Computed values

Compound	Space group	Case	Method	Result
K₂Ag₂Te₃	Cmcm	-	r2SCAN+rVV10	energy above the convex hull 45 meV atom⁻¹; cohesive energy per atom 2.85 eV/atom; density of states at the Fermi level 0.08 per eV per atom; unenhanced Sommerfeld coefficient γ 1.26 mJ/(mol K²); density ρ 5.21 g/cm3; spin-orbit-corrected formation energy per atom -0.603 eV/atom
TaCo₂Ni	R3̄m	(0001) facet, 6.2-Å-thick slab	PBEsol+DMFT	electronic specific heat coefficient Cel/T 22.780 mJ/(mol K²)
Y2IrP	Amm2	-	r²SCAN	energy above the convex hull 104 meV atom⁻¹; cohesive energy per atom 5.95 eV/atom; density of states at the Fermi level 0.34 per eV per atom; unenhanced Sommerfeld coefficient γ 3.24 mJ/(mol K²); density ρ 7.91 g/cm3; spin-orbit-corrected formation energy per atom -1.250 eV/atom
Rh₂CuSi	Immm	-	PBEsol+DMFT	electronic specific heat coefficient Cel/T 4.008 mJ/(mol K²)
Y₅As₄S	I4/m	-	r²SCAN	energy above the convex hull 0.0 meV atom⁻¹; cohesive energy per atom 5.45 eV/atom; density of states at the Fermi level 0.19 per eV per atom; unenhanced Sommerfeld coefficient γ 4.4 mJ/(mol K²); density ρ 5.37 g/cm3
alpha-Rh₂As	-	-	PBEsol	lowest zone-center optical phonon frequency (negative if imaginary) 223.6 cm^-1; linear CTE α_avg (300 K) 7.772 ppm/K; Grüneisen parameter at room temperature 1.994; Cp (300 K) 71.25 J/(mol K); entropy (298.15 K) 90.54 J/(mol K)
LaNiAu	P2₁/c	-	r²SCAN	energy above the convex hull 68 meV atom⁻¹; cohesive energy per atom 4.57 eV/atom; density of states at the Fermi level 0.59 per eV per atom; unenhanced Sommerfeld coefficient γ 4.17 mJ/(mol K²); density ρ 10.59 g/cm3; spin-orbit-corrected formation energy per atom -0.580 eV/atom
CeZn₂Ga₂	I4/mmm	-	r²SCAN	energy above the convex hull 43 meV atom⁻¹; cohesive energy per atom 3.02 eV/atom; density of states at the Fermi level 0.42 per eV per atom; unenhanced Sommerfeld coefficient γ 5.00 mJ/(mol K²); density ρ 7.17 g/cm3